crystal  symmetry  theory  result
Au  Fm-3m  B3LYP  unit cell volume 75.60 Å³; number of atoms in the cell 4
Co7 Li4 O16  P2₁  r2SCAN+rVV10  unit cell volume 507.3 Å³; number of atoms in the cell 54; volume per atom 9.394 Å³
Al1 Cl6 K1 Rb2  Fm-3m  r2SCAN+rVV10  unit cell volume 1132 Å³; number of formula units Z 4
O4 Si1 Ti1  P2  r2SCAN  unit cell volume 293.1 Å³; number of formula units Z 3; volume per atom 16.29 Å³